Calculated properties

Ti4Mo3 [Cm], +2% biaxial strain in the (010) plane, other dimensions held
functional: DFT-HSE06
density of states within about 0.2 eV of the Fermi level: 0.764 states/eV per atom
energy relative to the unstrained cell: 14.66 meV/atom
mean in-plane stress, positive in tension: 6.897 GPa

ordered Ba₀.₅Sr₀.₅Ga [P4/mmm]
functional: DFT-PBEsol
density of states within about 0.2 eV of the Fermi level: 0.640 states/eV per atom
mean Fermi velocity: 5.082 10⁵ m/s
shear modulus (Hill average): 19.90 GPa
Young's modulus (Hill average): 49.17 GPa
elastic constant C11: 46.32 GPa
elastic constant C12: 21.67 GPa

YRh4P3 [P4/mmm], on the lattice of CaRh4P3
functional: DFT-r2SCAN
density of states within about 0.2 eV of the Fermi level: 0.430 states/eV per atom

Nb2MoIr [Fm-3m]
functional: DFT-HSE06
density of states within about 0.2 eV of the Fermi level: 0.587 states/eV per atom
mean Fermi velocity: 4.827 10⁵ m/s
shear modulus (Hill average): 115.2 GPa
Young's modulus (Hill average): 301.9 GPa
elastic constant C11: 433.2 GPa
elastic constant C12: 180.0 GPa

AsC₂Hf₄S [P6̄m2]
functional: HSE03
density of states within about 0.2 eV of the Fermi level: 0.294 states/eV per atom

Pd-Hg compound Pd₃Hg [I4/mmm], lattice fixed to that of Pd₃In
functional: r2SCAN-L
density of states within about 0.2 eV of the Fermi level: 0.970 states/eV per atom
mean Fermi velocity: 2.010 10⁵ m/s

H-phase AlNTi₂, -1% strain applied along the [11̄00] axis
functional: DFT-PBEsol
density of states within about 0.2 eV of the Fermi level: 0.459 states/eV per atom
energy relative to the unstrained cell: 1.235 meV/atom
uniaxial stress, positive in tension: -3.009 GPa

Fe-Pt-Pd-Cu compound FePtPdCu [F4̄3m]
functional: r2SCAN+rVV10
density of states within about 0.2 eV of the Fermi level: 0.563 states/eV per atom
mean Fermi velocity: 4.152 10⁵ m/s
spin polarisation near the Fermi level: -61.90 %
largest spin moment on one atom: 3.454 μB

Ni2HfGe2 [I4/mmm]
functional: DFT-PBEsol
density of states within about 0.2 eV of the Fermi level: 0.574 states/eV per atom
shear modulus (Hill average): 54.41 GPa
Young's modulus (Hill average): 147.4 GPa
elastic constant C11: 208.7 GPa
elastic constant C12: 136.5 GPa
elastic constant C13: 147.0 GPa

MgVRu2 [P4/mmm]
functional: MS-PBEl
density of states within about 0.2 eV of the Fermi level: 0.681 states/eV per atom
mean Fermi velocity: 3.811 10⁵ m/s

lanthanum platinum selenide (La₄PtSe₃) [Cmmm], +0.5% strain applied along the [010] axis
functional: DFT-PBEsol
density of states within about 0.2 eV of the Fermi level: 0.648 states/eV per atom
energy relative to the unstrained cell: 0.220 meV/atom
uniaxial stress, positive in tension: 0.588 GPa

V-Ir compound VIr₇ [P6̄m2]
functional: WC
density of states within about 0.2 eV of the Fermi level: 0.873 states/eV per atom

Ti-Mo compound TiMo₃ [Cmcm], lattice fixed to that of TiV₃
functional: DFT-PBEsol
density of states within about 0.2 eV of the Fermi level: 0.634 states/eV per atom

CNNbZr [Pmma]
functional: OFR2
density of states within about 0.2 eV of the Fermi level: 0.235 states/eV per atom

Ce-Pt-In compound CePt₄In [F4̄3m], (001) in-plane biaxial strain of -1%
functional: r2SCAN+SOC
remark: doubtful: the average over energy may be far from the value at the Fermi level itself, and can even change the other way
density of states within about 0.2 eV of the Fermi level: 0.813 states/eV per atom

La-Pd compound LaPd₂ [Fd3̄m]
functional: DFT-HSE06
density of states within about 0.2 eV of the Fermi level: 0.268 states/eV per atom

YCuC [P42/mmc]
functional: DFT-r2SCAN
density of states within about 0.2 eV of the Fermi level: 0.210 states/eV per atom
shear modulus (Hill average): 55.67 GPa
Young's modulus (Hill average): 145.5 GPa
elastic constant C11: 275.8 GPa
elastic constant C12: 75.74 GPa
elastic constant C13: 58.45 GPa

scandium titanium nitride (ScTi₃N₄) [Pm3̄m]
functional: OFR2
density of states within about 0.2 eV of the Fermi level: 0.406 states/eV per atom

Hf2TlC [P63/mmc], -1.5% uniaxial strain along [0001]
functional: DFT-HSE06
density of states within about 0.2 eV of the Fermi level: 0.171 states/eV per atom

B19 PtV
functional: vdW-DF
density of states within about 0.2 eV of the Fermi level: 1.112 states/eV per atom
mean Fermi velocity: 3.020 10⁵ m/s

platinum monoboride [I4/mmm]
functional: rSCAN
density of states within about 0.2 eV of the Fermi level: 0.093 states/eV per atom

iron gallium silicide (Fe₅Ga₄Si) [P4/mmm], lattice fixed to that of Fe₅Al₄Si
functional: DFT-HSE06
density of states within about 0.2 eV of the Fermi level: 0.303 states/eV per atom
spin polarisation near the Fermi level: -23.51 %
largest spin moment on one atom: 2.723 μB

Mg-Ti-Sn compound MgTi₂Sn [P4/mmm]
functional: WC
density of states within about 0.2 eV of the Fermi level: 1.029 states/eV per atom
mean Fermi velocity: 2.962 10⁵ m/s

La-Ag-Ga compound La₆AgGa [I4/mmm], (100) slab, 5.3 Å thin film
functional: HSEsol
density of states within about 0.2 eV of the Fermi level: 0.922 states/eV per atom